compound	symmetry	case	theory	remark	result	experimental value
Nb2Pd9Cu	P4/mmm	-	r2SCAN	-	shear modulus 83.5 GPa; Young's modulus 219 GPa; Poisson ratio 0.31; density 11.2 g/cm³; hydrostatic bulk modulus 196 GPa; universal anisotropy index 0.42	-
SrMg2Au	Cmcm	-	PBEsol + SOC	-	resistivity rise at 300 K 0.35 % per K; resistivity at 77 K 4.5 μΩ cm; resistivity of 8nm wire along best of three axes at 300 K 29 μΩ cm; current weighted mean free path at 300 K 9.1 nm; Drude lifetime at 300 K 15 fs; electronic thermal conductivity by Wiedemann Franz at 300 K 30 W/(m K)	-
Ba3SrFe2O9	P-3m1	-	HSE06	-	sizes of the largest moments within atomic spheres (Fe) 2.77 μB	-
A15 V3Si	Pm-3n	+1% uniaxial strain along [110]	PBEsol	-	density of states within about 0.2 eV of the Fermi level 1.502 states/eV per atom; energy relative to the unstrained cell 0.492 meV/atom; uniaxial stress, positive in tension 1.771 GPa	-
MnRuSi2	P4/mmm	-	r2SCAN	-	bulk modulus 259 GPa	-
Ni2Zn	Pnma	-	r2SCAN	-	volume 11.2 Å³ per atom	-
AlN	-	Al vacancy migration, q=-3	RPA+ on HSE06's orbitals	not checked against measurements	migration barrier (one hop, over the shortest distance, 3.07 Å) 2.48 eV	-
Zr3InH2	P4/mmm	-	r2SCAN	-	spin polarisation of the current, negative for the minority spin 0.00 %; lowest plasma frequency of any direction 2.98 eV; highest plasma frequency of any direction 3.89 eV; resistivity times mean free path 17.1 10⁻¹⁶ Ω m²; resistivity times mean free path, along the best axis 15.0 10⁻¹⁶ Ω m²; resistivity times mean free path, along the worst axis 23.7 10⁻¹⁶ Ω m²	-
NbZnCu4	F-43m	-	PET-OMat-S (machine-learned potential)	-	formation energy 0.10 eV per atom	-
α-quartz SiO2	P3221	Li-Zr pair (Li_i–Zr_Si)	PBE0	the host may rearrange around Zr_Si–Li_i(-1)	transition level above valence band (0/-1) 6.71 eV	-
Zn2AsN3	Imm2	temperature: 300	r2SCAN	-	lattice thermal conductivity along c at 300 K by the Boltzmann equation in r2SCAN 37.56 W/(m K)	-
MgF2	Imma	-	r2SCAN	-	calculated least direct gap 7.41 eV	MgF2 (P42/mnm): optical gap 11.8 eV (single crystal, approximate one-photon absorption edge)
Sr2GaGeN	P21/m	C-on-N substitution	HSE06	-	transition level above valence band (0/-1) 0.14 eV; transition level below conduction band (0/-1) 0.36 eV	-
Ba3TaAs3O	Pnma	at 600 K	r2SCAN+rVV10	-	frequency below which heat is carried (50%) 31 cm-1; frequency below which heat is carried (90%) 73 cm-1	-
Y2Ir3ZnSi4	P-4m2	-	r2SCAN	-	plasma frequency 4.26 eV; rms Fermi velocity 5.10 ×10⁵ m/s; resistivity times mean free path 14.9 ×10⁻¹⁶ Ω m²; lowest plasma frequency 2.64 eV; highest plasma frequency 4.87 eV; resistivity times mean free path along best axis 11.4 ×10⁻¹⁶ Ω m²	-
BaCeCuTeS2	Cmcm	-	HSE06	-	calculated band gap 1.67 eV	-
Sr2Pd6Ge	P-3m1	-	r2SCAN	-	mean Bader charge (Sr) 1.35 e; mean Bader charge (Pd) -0.50 e; mean Bader charge (Ge) 0.32 e	-
KH	P63/mmc	-	r2SCAN	-	formation energy -0.28 eV per atom	KH (Fm-3m): formation enthalpy -58.99 kJ/mol, or -0.30572 eV/atom
Y2MgRu2	P4/mbm	-	r2SCAN	-	calculated band gap 0.00 eV	-
Li3(TeO3)(OH)	P21/m	holes	r2SCAN + SOC	-	highest power factor over relaxation time (300 K) 8.8 ×10¹⁰ W/(m K² s); highest power factor over relaxation time (600 K) 20 ×10¹⁰ W/(m K² s); highest power factor over relaxation time (900 K) 25 ×10¹⁰ W/(m K² s)	-
LaPtSbO6	P312	at 300 K	r2SCAN	-	lattice thermal conductivity within one 100 nm grain (a) 6.6 W/(m K); lattice thermal conductivity within one 100 nm grain (b) 6.6 W/(m K); lattice thermal conductivity within one 100 nm grain (c) 4.2 W/(m K)	-
Fm-3m Cu(111) deposited on P63mc MgTe(10-10)	-	-	r2SCAN+rVV10 with HSE06 band edges	this method failed a lab check: a barrier's change between two metals on one substrate	electron barrier 1.48 eV; hole barrier 1.64 eV	-
amorphous Ge28Sb16Te29Se27	-	-	r2SCAN	a learned potential made the glass	static dielectric constant 24.285	-
LaRh2Zn3	P6/mmm	-	r2SCAN	-	mean Bader charge (La) 1.48 e; mean Bader charge (Rh) -0.81 e; mean Bader charge (Zn) 0.04 e	-
KI2	C2/m	-	r2SCAN+rVV10	-	bulk modulus 11 GPa	-
Ca3Cu4Al2	C2/m	-	r2SCAN	-	permittivity at 633 nm (ε1) -8.7; permittivity at 633 nm (ε2) 12	-
Ba4Mg3Al	P4/mmm	-	r2SCAN	-	plasma frequency 3.19 eV; rms Fermi velocity 4.46 ×10⁵ m/s; resistivity times mean free path 22.3 ×10⁻¹⁶ Ω m²; lowest plasma frequency 2.56 eV; highest plasma frequency 3.46 eV; resistivity times mean free path along best axis 19.1 ×10⁻¹⁶ Ω m²	-
(10-14) Zn3GaAlO6 surface	R3m	-	r2SCAN	-	surface energy 1.36 J/m²	-
AlF3	Cmcm	Be on Al's site, site 4a at 0 0 0	r2SCAN with HSE06 band edges	further charges may be stable	emission width at 300 K (electron capture at charge 0) 0.96 eV	-
CeMn2GaO6	R3	-	r2SCAN+U shifted to the HSE06 gap	-	refractive index at long wavelengths 3.30; electronic permittivity 10.9; refractive index at 589 nm 3.24; birefringence at long wavelengths 0.127; birefringence at 589 nm 0.756; onset of direct absorption at 1 per μm 0.99 eV	-
Ir2WO7	P21/c	-	r2SCAN+rVV10	-	density 9.87 g/cm³; energy above competing phases 79 meV/atom; cohesive energy 5.80 eV/atom; states at Fermi level 0.28 per eV per atom	-
SrCaNi4Sn2	P-6m2	-	r2SCAN	-	colour CIELAB (L*) 74; colour CIELAB (a*) -7; colour CIELAB (b*) 1; colour CIELAB (C*) 7	-